Calculated properties

formula & symmetry & theory & result \\
\hline
CaClNSr & P$\bar{6}$m2 & GGA-PBEsol & unit cell volume (8 atoms) 163.1 Å³ \\
ZnHgS2 & Cm & PET-OMat-S (machine-learned potential) & unit cell volume (24 atoms) 559.7 Å³ \\
HgO$_{3}$Pb & R$\bar{3}$c & r²SCAN & volume of the conventional unit cell (hexagonal axes) 422.4 Å³; number of atoms in the cell 30; volume per atom 14.08 Å³ \\
AuLiSb & P4/nmm & r2SCAN+D3(BJ) & unit cell volume 130.8 Å³; number of atoms in the cell 6 \\